Computed values

Compound & Space group & Theory & Unit cell volume (20 atoms) [Å³] \\
\hline
NaAg4Cl5 & I4/mmm & r2SCAN meta-GGA & 427.0 \\